DFT results

compound, space group, functional, intraband plasma frequency [eV], Fermi-surface rms average of vF [×10⁵ m/s], ρλ [×10⁻¹⁶ Ω m²], "ωp,min [eV]", maximum plasma frequency [eV], ρλ product along the best axis [×10⁻¹⁶ Ω m²]
Y₂Pd₂Ge, C2/c, DFT (r2SCAN), 1.84, 2.91, 44.9, 1.62, 2.01, 39.4
EuPtH₆, R3̄m, DFT (r2SCAN), 0.48, 1.82, 545, 0.47, 0.49, 510